{"formula": "tetragonal RuWTi₄", "sg": "P4/mmm, no. 123", "xc": "PBEsol", "formation energy from the elements [eV per atom]": -0.22}
{"formula": "Cs2LiPS4", "sg": "Fddd", "xc": "r²SCAN+rVV10", "formation energy from the elements [eV per atom]": -1.19}
{"formula": "SiBiP", "sg": "Pc", "xc": "r²SCAN+rVV10", "formation energy from the elements [eV per atom]": -0.08}
{"formula": "monoclinic NbZrTe₄", "sg": "P2/m, no. 10", "xc": "r²SCAN+rVV10", "formation energy from the elements [eV per atom]": -0.76}
{"formula": "monoclinic TaAlO₄", "sg": "C2/m, no. 12", "xc": "r2SCAN", "formation energy from the elements [eV per atom]": -3.20}
{"formula": "Ba₁.₇₈₆Sr₀.₂₁₄In₂O₅", "sg": "Ima2, no. 46", "case": "configurationally random alloy", "xc": "r2SCAN", "formation energy from the elements [eV per atom]": -2.32}
{"formula": "tetragonal Ga₂Ni", "sg": "I4/mmm, no. 139", "xc": "r²SCAN+rVV10", "formation energy from the elements [eV per atom]": -0.34}
{"formula": "tetragonal CdB₂O₄", "sg": "I4/m, no. 87", "xc": "MACE-MPA-0 (machine-learned potential)", "formation energy from the elements [eV per atom]": -2.09}
{"formula": "orthorhombic Rh₅Mg₆", "sg": "Immm, no. 71", "xc": "r2SCAN", "formation energy from the elements [eV per atom]": -0.41}
{"formula": "tetragonal Cu₃MgSr₂As₄", "sg": "P4̄m2, no. 115", "xc": "r2SCAN", "formation energy from the elements [eV per atom]": -0.71}
{"formula": "SrSb2Te4", "sg": "R-3m", "xc": "r2SCAN", "formation energy from the elements [eV per atom]": -0.61}
{"formula": "ZrPtZn2", "sg": "F-43m", "xc": "r2SCAN", "formation energy from the elements [eV per atom]": -0.66}
{"formula": "monoclinic KSi₂P₃", "sg": "C2/c, no. 15", "xc": "HSEsol", "formation energy from the elements [eV per atom]": -0.40}
{"formula": "monoclinic GaBa₂Se₄", "sg": "P2₁/c, no. 14", "xc": "HSE06+D3", "formation energy from the elements [eV per atom]": -1.69}
{"formula": "tetragonal PdHgFr₂Cl₆", "sg": "I4/mmm, no. 139", "xc": "r²SCAN+rVV10", "formation energy from the elements [eV per atom]": -1.46}
{"formula": "PtFe2", "sg": "Fm-3m", "xc": "RPA@PBEsol", "remark": "doubtful: it includes the strain energy of another functional's geometry", "formation energy from the elements [eV per atom]": 0.23}